With ωB97X, we obtain for Li4NpO5 (I4/m) a largest single-site spin moment (m_max) of 1.207 μB.
Calculations on CaTiCl5 (C2/c) with PBEsol yield a largest single-site spin moment (m_max) of 0.819 μB.
Calculations on alpha-K3NiO2 with HLE16 yield a largest single-site spin moment (m_max) of 0.822 μB.
With PBEsol, we obtain for DyCu2Ga2 (I4/mmm) (on the lattice of DyCu2Si2) a largest single-site spin moment (m_max) of 4.725 μB.
Calculations on BaMnSn (P4/nmm) with TASK yield a largest single-site spin moment (m_max) of 4.409 μB.
With optPBE-vdW, we obtain for SrCoPdO6 (P-31m) (+1% uniaxial strain along [0001]) a largest single-site spin moment (m_max) of 1.103 μB.
With WC, we obtain for Rb2RuI6 (Fm-3m) a largest single-site spin moment (m_max) of 1.286 μB.
Calculations on CrGeO2 (R-3m) with PBEsol yield a largest single-site spin moment (m_max) of 2.751 μB.
Calculations on Fe2P2N3Br3 (P1) with PBEsol yield a largest single-site spin moment (m_max) of 2.902 μB.
With LDA+U, we obtain for ilmenite NiTiO3 (+2% uniaxial strain along [0001]) a largest single-site spin moment (m_max) of 1.700 μB. As measured, unstrained NiTiO3 (trigonal, R-3) has an ordered moment of 2.2 μB (for Ni, 4.2 K).
Calculations on AmOCl (P4/nmm) (+2.25% uniaxial strain along [110]) with r2SCAN yield a largest single-site spin moment (m_max) of 6.010 μB.
With PBEsol, we obtain for Rb2MoOCl5 (I4mm) (+1% biaxial strain in the (110) plane) a largest single-site spin moment (m_max) of 0.807 μB, an E(ε) − E(0) of 0.222 meV per atom and an average in-plane stress (σxx + σyy)/2 (tensile > 0) of 0.191 GPa.
Calculations on a sheet of TiCl3 with r2SCAN+rVV10 yield a largest single-site spin moment (m_max) of 0.909 μB.
Calculations on CuMoO4 (C2/c) with r2SCAN+rVV10 yield a largest single-site spin moment (m_max) of 0.667 μB.
With TM, we obtain for BeMnO2 (I-42d) (remark: not the ground state) a largest single-site spin moment (m_max) of 4.396 μB.
Calculations on SrVF6 (R-3m) (+2% biaxial strain in the (11-20) plane) with PBEsol yield a largest single-site spin moment (m_max) of 0.811 μB, an E(ε) − E(0) of 1.516 meV per atom and an average in-plane stress (σxx + σyy)/2 (tensile > 0) of 0.904 GPa.